DFT results

monoclinic Pt₃GeSe₅ (space group P2₁/m, no. 11) by r2SCAN+rVV10 → cell volume V 370.3 Å³, number of formula units Z 2, volume per atom 20.57 Å³
orthorhombic NbBiTe₄ (space group Imma, no. 74) by PBEsol → cell volume V (Z = 4) 779.2 Å³